First-principles data

According to r2SCAN+rVV10, C2H3N5O2 (space group P2_12_12_1) has a nearest-neighbour H–N distance of 1.04 Å, a nearest-neighbour C–H distance of 1.08 Å, a nearest-neighbour O–N distance of 1.24 Å, a nearest-neighbour C–N distance of 1.31 Å and a N–N nearest-neighbor distance of 1.33 Å.